Computed values

* Zn5S4Se [R3m]: PET-MAD-S 1.6 (machine-learned potential) volume of the unit cell (hexagonal axes) 606.2 Å³, number of atoms in the cell 30
* β-Si$_{3}$N$_{4}$: PBE volume of the unit cell 148.9 Å³, number of formula units Z 2
* cerium niobium carbide (CeNb$_{2}$C$_{3}$) [C2/m]: r²SCAN volume of the unit cell (Z = 4) 311.5 Å³
* tantalum tungsten oxide (Ta$_{3}$WO$_{8}$) [P2/m]: LDA volume of the unit cell (12 atoms) 134.8 Å³